Computed values

When a-W-B (38 at.% B, balance W) is calculated with r²SCAN (remark: a learned potential made the glass; this method failed its lab check), the total thermal conductivity at room temperature is 4.89 W/mK, the electronic thermal conductivity at room temperature is 4.34 W/mK and the phononic thermal conductivity kph at room temperature is 0.55 W/mK.
When non-crystalline W-B-N-Ta (37 at.% B, 5 at.% N and 5 at.% Ta, balance W) is calculated with r²SCAN (remark: a learned potential made the glass; this method failed its lab check), the total thermal conductivity at room temperature is 4.66 W/mK, the electronic thermal conductivity at room temperature is 4.13 W/mK and the phononic thermal conductivity kph at room temperature is 0.52 W/mK.
We ran r²SCAN on a-W-Al (24 at.% Al, balance W) (remark: a learned potential made the glass; some cells are partly ordered; this method failed its lab check) and found that its total thermal conductivity at room temperature is 4.83 W/mK, its electronic thermal conductivity at room temperature is 4.35 W/mK and its phononic thermal conductivity kph at room temperature is 0.48 W/mK.